Simulation summary

Q: What does LDA give for Ge2Ga2Se5 (P-3m1, no. 164)?
A: The cell volume V (Z = 1) is 188.6 Å³.

Q: What does OFR2 give for Mg3Se2Te (P3m1)?
A: The cell volume V (Z = 1) is 167.7 Å³.

Task: estimate the TM result for ZrRh2 (Fd-3m, no. 227).
Answer: cell volume V (24 atoms) 391.9 Å³

Task: estimate the MACE-MPA-0 (machine-learned potential) result for Ir2Ni (P-3m1, no. 164).
Answer: cell volume V (3 atoms) 40.47 Å³ and volume per atom 13.49 Å³